r2SCAN gives tetragonal W<sub>3</sub>V<sub>3</sub>N<sub>4</sub> [P4mm] a unit cell volume (10 atoms) of 103.9 Å³.

r2SCAN gives tetragonal Ga<sub>5</sub>Cr<sub>3</sub>Sr [P4/nmm] a unit cell volume (Z = 2) of 325.8 Å³ and a volume per atom of 18.10 Å³.

r2SCAN+D3(BJ) gives monoclinic NaHTi<sub>2</sub>O<sub>5</sub> [Cm] a unit cell volume of 200.6 Å³, a number of atoms in the cell of 18 and a volume per atom of 11.14 Å³.

HSE06 predicts that cubic La<sub>2</sub>SrO<sub>4</sub> [Fd-3m] has a unit cell volume of 1092 Å³ and a number of atoms in the cell of 56.

r2SCAN+rVV10 predicts that Rb3PaPu2Se6 [C2/m] has a unit cell volume (Z = 2) of 764.4 Å³.

EAM (force field) predicts that cubic PtNi<sub>2</sub>Ti [Fm-3m] has a unit cell volume of 210.5 Å³ and a number of atoms in the cell of 16.

r2SCAN gives rhodochrosite (MnCO3) [R-3c] a unit cell volume (hexagonal axes) of 307.2 Å³ and a number of formula units Z of 6.

PET-MAD-S 1.6 (machine-learned potential) predicts that tetragonal ZrSi<sub>4</sub>GeN<sub>8</sub> [I-4] has a unit cell volume (28 atoms) of 300.4 Å³.

r2SCAN predicts that orthorhombic LaCaON [Pmma] has a unit cell volume (Z = 2) of 153.1 Å³.

BEEF-vdW gives SiGeBi2Te6 [P31m] a unit cell volume (10 atoms) of 373.5 Å³ and a volume per atom of 37.35 Å³.

r2SCAN predicts that monoclinic Ta<sub>3</sub>C [C2/m] has a unit cell volume (8 atoms) of 120.3 Å³.

OFR2 gives rhombohedral Hf<sub>2</sub>CN [R-3m] a unit cell volume (hexagonal axes, 12 atoms) of 143.8 Å³.

HISS gives trigonal GaIn<sub>2</sub>N<sub>3</sub> [P3m1] a unit cell volume (6 atoms) of 82.70 Å³.

PET-OMat-S (machine-learned potential) predicts that tetragonal AlNaSi [P4/nmm] has a unit cell volume of 125.9 Å³ and a number of formula units Z of 2.

HSE06+D3 gives monoclinic RuHfI<sub>4</sub>Br<sub>2</sub> [C2/m] a unit cell volume (Z = 2) of 567.1 Å³.

r2SCAN predicts that monoclinic Hg<sub>2</sub>Ca<sub>3</sub>AsP<sub>3</sub> [Cm] has a unit cell volume of 409.2 Å³ and a number of formula units Z of 2.

SevenNet-0+D3(BJ) (machine-learned potential) gives monoclinic Al<sub>2</sub>Sc<sub>3</sub>N<sub>5</sub> [C2/m] a unit cell volume of 203.1 Å³, a number of formula units Z of 2 and a volume per atom of 10.16 Å³.

r2SCAN gives cubic Fe<sub>15</sub>Mn [Pm-3m] (remark: doubtful) a unit cell volume (16 atoms) of 191.9 Å³ and a volume per atom of 11.99 Å³.

LDA predicts that B20 MnSi has a unit cell volume (Z = 4) of 87.24 Å³ and a volume per atom of 10.90 Å³.

r2SCAN predicts that VFe4CoSi2 [R3m] has a unit cell volume (hexagonal axes, Z = 3) of 263.5 Å³.

PBEsol predicts that orthorhombic Pb<sub>4</sub>O<sub>2</sub>TeSe [Amm2] has a unit cell volume of 407.1 Å³ and a number of atoms in the cell of 16.

r2SCAN gives monoclinic Sn<sub>2</sub>Cu<sub>2</sub>Ca [C2/m] a unit cell volume (10 atoms) of 211.1 Å³.

r2SCAN+rVV10 predicts that RbLuCdTe3 [Cmcm] has a unit cell volume of 823.7 Å³ and a number of formula units Z of 4.

PBEsol gives trigonal GaIn<sub>2</sub>P<sub>2</sub>As [P3m1] a unit cell volume of 147.2 Å³, a number of atoms in the cell of 6 and a volume per atom of 24.53 Å³.